DFT results

crystal  symmetry  system  experimental value  theory  remark  result
Cr2Al  P-3m1  (10-10) surface, 3.5 Å film  -  PBEsol+DMFT  -  γ_el 8.784 mJ/(mol K²)
PtPdNb₂  Cmmm  -  -  r2SCAN  -  E_above_hull 31 meV/atom; crystal binding energy relative to isolated atoms 6.17 eV atom⁻¹; DOS at E_F 0.69 per eV per atom; band value of the electronic specific heat coefficient 6.48 mJ/(mol K²); volumetric mass density 12.55 g cm⁻³; E_form (SOC) -0.512 eV atom⁻¹
In₂Sr₂Ba₂N  I4₁/amd  -  -  r2SCAN  -  E_above_hull 31 meV/atom; crystal binding energy relative to isolated atoms 3.06 eV atom⁻¹; DOS at E_F 0.63 per eV per atom; band value of the electronic specific heat coefficient 10.43 mJ/(mol K²); volumetric mass density 5.12 g cm⁻³
Au₂La₁₃  P-1  -  -  r2SCAN  -  E_above_hull 36 meV/atom; crystal binding energy relative to isolated atoms 4.08 eV atom⁻¹; DOS at E_F 1.21 per eV per atom; band value of the electronic specific heat coefficient 42.8 mJ/(mol K²); volumetric mass density 6.97 g cm⁻³; E_form (SOC) -0.222 eV atom⁻¹
NbHfBa₂Te₆  P3  -  -  PET-MAD, harmonic, on a structure that the potential relaxed and DFT didn't  -  zero-point vibrational energy (ZPVE) from a machine-learning interatomic potential 16.7 meV/atom; vibrational entropy at 298 K from a machine-learning potential 501 J/(mol K)
Fe₃SnV₂P₆O₂₄  P1  -  -  r2SCAN+U  -  E_above_hull 53 meV/atom; DOS at E_F 0.25 per eV per atom; band value of the electronic specific heat coefficient 20.9 mJ/(mol K²); volumetric mass density 3.63 g cm⁻³; E_form (SOC) -2.290 eV atom⁻¹
Cu₄NiP₂  Cmcm  -  -  PET-MAD, harmonic, at constant volume, on a structure that the potential relaxed and DFT didn't  -  lattice specific heat C_v at 298 K (harmonic phonons, ML potential) 161.0 J/(mol K)
WO₂F  C2/c  -  -  r2SCAN+U  -  entropy of lattice vibrations at 50 K 6.0 J/(mol K); entropy of lattice vibrations at 100 K 22.0 J/(mol K); entropy of lattice vibrations at 200 K 56.4 J/(mol K); entropy of lattice vibrations at 298 K 84.4 J/(mol K); entropy of lattice vibrations at 600 K 144.4 J/(mol K); entropy of lattice vibrations at 1000 K 192.8 J/(mol K)
InCdAgSe₃  Cm  -  -  r2SCAN+rVV10  -  isochoric molar heat capacity at 50 K 68.4 J/(mol K); isochoric molar heat capacity at 100 K 112.2 J/(mol K); isochoric molar heat capacity at 200 K 138.0 J/(mol K); isochoric molar heat capacity at 298 K 144.0 J/(mol K); isochoric molar heat capacity at 600 K 148.2 J/(mol K); isochoric molar heat capacity at 1000 K 149.4 J/(mol K)
PtRh₂Ir  R-3m  -  -  PBEsol+DMFT  -  γ_el 13.480 mJ/(mol K²)
Ni₃Pd₂Co₂  Cm  +4.5% shear deformation between [010] and [100]  -  PBEsol+DMFT  doubtful: differences from other cells or methods may come from unequal k-meshes, smearings or other settings  γ_el 230.30 mJ/(mol K²)
BaSeO4  P21/c  -  -  r2SCAN  -  isochoric molar heat capacity at 50 K 34.8 J/(mol K); isochoric molar heat capacity at 100 K 64.8 J/(mol K); isochoric molar heat capacity at 200 K 95.4 J/(mol K); isochoric molar heat capacity at 298 K 113.4 J/(mol K); isochoric molar heat capacity at 600 K 136.8 J/(mol K); isochoric molar heat capacity at 1000 K 144.6 J/(mol K)
BiPd₆Hf  P4/mmm  -  -  r2SCAN  -  E_above_hull 12 meV/atom; crystal binding energy relative to isolated atoms 4.71 eV atom⁻¹; DOS at E_F 0.37 per eV per atom; band value of the electronic specific heat coefficient 6.88 mJ/(mol K²); volumetric mass density 12.89 g cm⁻³; E_form (SOC) -0.532 eV atom⁻¹
Ni₂FeTe₄  C2/m  at p = 5 GPa  -  PBEsol+DMFT  -  γ_el 18.473 mJ/(mol K²)
Al₈Zn₃Ir₂  Cmmm  -  -  r2SCAN  -  E_above_hull 61 meV/atom; crystal binding energy relative to isolated atoms 4.05 eV atom⁻¹; DOS at E_F 0.33 per eV per atom; band value of the electronic specific heat coefficient 10.0 mJ/(mol K²); volumetric mass density 6.16 g cm⁻³; E_form (SOC) -0.395 eV atom⁻¹
Ga₅CoYb  P4/mmm  -  -  r2SCAN  -  entropy of lattice vibrations at 50 K 24.5 J/(mol K); entropy of lattice vibrations at 100 K 85.4 J/(mol K); entropy of lattice vibrations at 200 K 183.4 J/(mol K); entropy of lattice vibrations at 298 K 247.8 J/(mol K); entropy of lattice vibrations at 600 K 366.8 J/(mol K); entropy of lattice vibrations at 1000 K 455.0 J/(mol K)
Sn₃PdCa  I4mm  -  -  r2SCAN  -  E_above_hull 62 meV/atom; crystal binding energy relative to isolated atoms 3.68 eV atom⁻¹; DOS at E_F 0.29 per eV per atom; band value of the electronic specific heat coefficient 3.40 mJ/(mol K²); volumetric mass density 6.54 g cm⁻³; E_form (SOC) -0.485 eV atom⁻¹
In₄CuSbS₈  R3m  -  -  r2SCAN  -  E_above_hull 39 meV/atom; crystal binding energy relative to isolated atoms 3.45 eV atom⁻¹; DOS at E_F 0.018 per eV per atom; band value of the electronic specific heat coefficient 0.6 mJ/(mol K²); volumetric mass density 4.72 g cm⁻³; E_form (SOC) -0.611 eV atom⁻¹
BiSb₂  Cm  -  BiSb2 (R-3m): density = 7.864 g/cm³ (282.85 K, specific gravity of Bi-Sb alloy)  r2SCAN+rVV10  -  crystal binding energy relative to isolated atoms 2.71 eV atom⁻¹; DOS at E_F 0.05 per eV per atom; band value of the electronic specific heat coefficient 0.33 mJ/(mol K²); volumetric mass density 7.73 g cm⁻³; E_form (SOC) 0.018 eV atom⁻¹
Sn₂Ga₂Au₇Ag  I4/mmm  -  -  r2SCAN  -  E_above_hull 67 meV/atom; crystal binding energy relative to isolated atoms 3.32 eV atom⁻¹; DOS at E_F 0.31 per eV per atom; band value of the electronic specific heat coefficient 8.9 mJ/(mol K²); volumetric mass density 12.16 g cm⁻³; E_form (SOC) -0.079 eV atom⁻¹
Co₂ZrP₂  P-3m1  -  -  PBEsol+DMFT  -  γ_el 13.755 mJ/(mol K²)
GaZnY  Imm2  -  -  r2SCAN  -  E_above_hull 38 meV/atom; crystal binding energy relative to isolated atoms 3.45 eV atom⁻¹; DOS at E_F 0.57 per eV per atom; band value of the electronic specific heat coefficient 3.99 mJ/(mol K²); volumetric mass density 6.18 g cm⁻³
Mg₂CuBaSe₄  Cmcm  -  -  r2SCAN  -  E_above_hull 100 meV/atom; crystal binding energy relative to isolated atoms 3.72 eV atom⁻¹; DOS at E_F 0.50 per eV per atom; band value of the electronic specific heat coefficient 9.44 mJ/(mol K²); volumetric mass density 4.96 g cm⁻³
Ga₂IrTi₃  P4/mmm  -  -  r2SCAN  -  E_above_hull 106 meV/atom; crystal binding energy relative to isolated atoms 5.05 eV atom⁻¹; DOS at E_F 0.69 per eV per atom; band value of the electronic specific heat coefficient 9.78 mJ/(mol K²); volumetric mass density 8.55 g cm⁻³; E_form (SOC) -0.575 eV atom⁻¹
InGaTeO6  P-31c  -  -  r2SCAN  -  isochoric molar heat capacity at 50 K 19.8 J/(mol K); isochoric molar heat capacity at 100 K 59.4 J/(mol K); isochoric molar heat capacity at 200 K 124.2 J/(mol K); isochoric molar heat capacity at 298 K 162.9 J/(mol K); isochoric molar heat capacity at 600 K 205.2 J/(mol K); isochoric molar heat capacity at 1000 K 216.9 J/(mol K)
Sr3Rh4Pb13  Pm-3n  -  -  r2SCAN  -  E_above_hull 0.0 meV/atom; crystal binding energy relative to isolated atoms 3.56 eV atom⁻¹; DOS at E_F 0.46 per eV per atom; band value of the electronic specific heat coefficient 21.8 mJ/(mol K²); volumetric mass density 10.56 g cm⁻³; E_form (SOC) -0.375 eV atom⁻¹
Tutton salt Tl₂Mg(SeO₄)₂·6H₂O  -  -  -  r2SCAN  -  entropy of lattice vibrations at 50 K 99 J/(mol K); entropy of lattice vibrations at 100 K 220 J/(mol K); entropy of lattice vibrations at 200 K 415 J/(mol K); entropy of lattice vibrations at 298 K 574 J/(mol K); entropy of lattice vibrations at 600 K 933 J/(mol K); entropy of lattice vibrations at 1000 K 1243 J/(mol K)
Pt₅Cr  P4/mmm  -1% equibiaxial strain in (001)  -  PBEsol+DMFT  -  γ_el 23.202 mJ/(mol K²)
PtNiSi4  R-3m  -  -  PBEsol  -  frequency of the lowest Γ-point optical mode (negative values denote imaginary frequencies) 75.35 1/cm; mean coefficient of linear thermal expansion at T = 300 K 8.391 ×10⁻⁶ K⁻¹; thermodynamic Grüneisen parameter γ_th at 300 K 1.594; constant-pressure heat capacity at 300 K 134.64 J/(mol K); entropy at 298.15 K 157.44 J/(mol K)
SrPt2InSn  P4/nmm  -  -  r2SCAN  -  E_above_hull 14 meV/atom; crystal binding energy relative to isolated atoms 4.60 eV atom⁻¹; DOS at E_F 0.52 per eV per atom; band value of the electronic specific heat coefficient 6.15 mJ/(mol K²); volumetric mass density 10.16 g cm⁻³; E_form (SOC) -0.806 eV atom⁻¹
Co₂Mo  -  (001)-oriented film, t_film ≈ 8 Å, surface ∥ parent {0001}_hex  -  PBEsol+DMFT  -  γ_el 13.461 mJ/(mol K²)
BeTe  F-43m  -  linear thermal expansion coefficient = 7.66 10⁻⁶/K (zinc blende, 300 K)  PET-OMAD-S (machine-learned potential)  -  mean coefficient of linear thermal expansion at T = 300 K 6.987 ×10⁻⁶ K⁻¹; thermodynamic Grüneisen parameter γ_th at 300 K 0.794; constant-pressure heat capacity at 300 K 41.26 J/(mol K); entropy at 298.15 K 53.28 J/(mol K)